First-principles data

the 1T-TaS2–1L GeSe interface was studied in r²SCAN+rVV10, where its unrelaxed W_sep equals 0.361 J/m^2, its vertical separation dz at the interface equals 3.141 Å and its work function Φ of the contact equals 5.193 eV. MgCuNaSiS4 (Pc, #7) was studied in r²SCAN, where its formation energy equals -1.07 eV atom⁻¹.